Simulation summary

- rutile magnesium fluoride in P42/mnm, no. 136, 300 K: r²SCAN phonon thermal conductivity along the a axis 18 W m-1 K-1, lattice thermal conductivity along the b axis 18 W m-1 K-1, LTC along the c-axis 30 W m-1 K-1; vs expt.: thermal conductivity = 21 W/(m K) (single crystal, in the basal plane), thermal conductivity = 30 W/(m K) (single crystal, along c)
- KCd2MoF8 in P2/m, no. 10: r2SCAN+U shifted to the HSE06 gap photon energy at which the direct absorption coefficient reaches 1 μm⁻¹ 4.14 eV, theoretical absorption onset relative to the band gap 1.28 eV, photon energy at which the direct absorption coefficient reaches 10 μm⁻¹ 6.56 eV, optical absorption coefficient for vertical transitions at a wavelength of 589 nm 0.00 per μm, limiting efficiency of a 0.5-micrometre-thick solar cell based on the direct absorption spectrum 0.5 %
- YTi4Co5 in P4/mmm, no. 123: r²SCAN density 6.64 g/cm^3, energy relative to competing phases 32 meV/atom, cohesive energy per atom 4.97 eV per atom, DOS at E_F 0.51 per eV per atom
- BaVF4 in Cmcm, no. 63: r2SCAN+U elastic modulus c11 159 GPa, elastic modulus c12 15.3 GPa, elastic modulus c13 45.4 GPa, elastic modulus c22 50.5 GPa, elastic modulus c23 37.7 GPa, elastic modulus c33 101 GPa